DFT results

LDA gives TaO in Pm-3m, no. 221 a cell volume V of 72.16 Å³, a number of formula units Z of 3 and a volume per atom of 12.03 Å³. HSE gives Cs2AgInCl6 double perovskite in Fm-3m a cell volume V (Z = 4) of 1198 Å³. HISS gives Au2HgGeTeSSe2 in P1, no. 1 (remark: doubtful: it relaxed to a cell whose proportions differ from the given one's by over 8%) a cell volume V of 216.2 Å³ and a number of formula units Z of 1. r²SCAN predicts that Cd2SeS in Pmc21 has a cell volume V of 217.2 Å³, a number of atoms in the cell of 8 and a volume per atom of 27.15 Å³. rVV10 gives C4H6Cl10Ge4 in P-1, no. 2 a cell volume V (Z = 1) of 455.5 Å³. GGA-PBEsol gives B5PAs2Sb2 in Imm2 a cell volume V of 293.5 Å³ and a number of formula units Z of 2. r2SCANh gives B2 ScAl a cell volume V (Z = 1) of 38.10 Å³ and a volume per atom of 19.05 Å³. r2SCAN+rVV10 predicts that Cu2IO6 in C2/c, no. 15 has a cell volume V (36 atoms) of 387.7 Å³. GGA-PBE gives MnSe in Fm-3m, no. 225 a cell volume V of 156.2 Å³ and a number of atoms in the cell of 8. RPBE gives TaRhAl2 in P4/mmm, no. 123 a cell volume V of 62.43 Å³ and a number of formula units Z of 1. r2SCAN+rVV10 gives C14H14CdN2O5 in P-1, no. 2 a cell volume V (72 atoms) of 675.4 Å³ and a volume per atom of 9.380 Å³. GGA-PBEsol predicts that TaP in P-6m2, no. 187 has a cell volume V of 30.99 Å³ and a number of formula units Z of 1. WC predicts that MgSnN2 in P3m1 has a cell volume V (Z = 1) of 56.01 Å³ and a volume per atom of 14.00 Å³. r2SCAN+D3(BJ) gives Co2AsPO8 in P-1, no. 2 a cell volume V (12 atoms) of 118.3 Å³. r²SCAN predicts that ordered Zr0.25Ti0.75Ni3 in R-3m, no. 166 has a cell volume V (hexagonal axes, 144 atoms) of 1692 Å³. HSE gives Zr4GeSi in I422, no. 97 a cell volume V of 234.9 Å³ and a number of formula units Z of 2. GGA-PBEsol predicts that MgZr2N3Cl in P4/mmm, no. 123 has a cell volume V (Z = 1) of 94.73 Å³. PBE+D3(BJ) gives ZnSiO3 in C2/m a cell volume V (Z = 4) of 192.4 Å³. r²SCAN predicts that MoFe4 in P-1, no. 2 (remark: doubtful) has a cell volume V of 61.79 Å³, a number of atoms in the cell of 5 and a volume per atom of 12.36 Å³. LDA gives LiYPdGe in F-43m, no. 216 a cell volume V of 259.1 Å³ and a number of atoms in the cell of 16. GGA-PBEsol gives RuPt3Ni2 in P3m1, no. 156 a cell volume V of 80.89 Å³ and a number of formula units Z of 1. PET-MAD-S 1.6 (machine-learned potential) gives MgGeSi2N4 in I-4 a cell volume V (Z = 2) of 178.8 Å³ and a volume per atom of 11.17 Å³. r²SCAN predicts that Rh2Ga2Ge in P-3m1, no. 164 has a cell volume V (5 atoms) of 77.55 Å³ and a volume per atom of 15.51 Å³. r2SCAN+U predicts that Ba2CoNbO6 in C2/c has a cell volume V of 533.6 Å³ and a number of formula units Z of 4. GGA-PBEsol predicts that Nb7Pt in I4/mmm, no. 139 has a cell volume V (Z = 2) of 273.3 Å³ and a volume per atom of 17.08 Å³. r²SCAN gives K2AgAu in Cmcm, no. 63 a cell volume V (16 atoms) of 482.6 Å³. r²SCAN gives alpha-WB in I41/amd a cell volume V (Z = 8) of 165.9 Å³. HSE predicts that Rb4ZnCdPbSn in Cm has a cell volume V (16 atoms) of 678.3 Å³. HSE predicts that Ba4Na4SeS3F4 in I4mm, no. 107 has a cell volume V (Z = 2) of 737.4 Å³. r²SCAN gives TaPt8 in I4/mmm, no. 139 a cell volume V (18 atoms) of 277.4 Å³ and a volume per atom of 15.41 Å³. r2SCAN+rVV10 gives CdNbPt2 in P4/mmm, no. 123 a cell volume V of 65.71 Å³ and a number of atoms in the cell of 4. PET-OMat-S (machine-learned potential) gives KIrSe2 in R3m a cell volume V (hexagonal axes, 12 atoms) of 283.9 Å³ and a volume per atom of 23.66 Å³.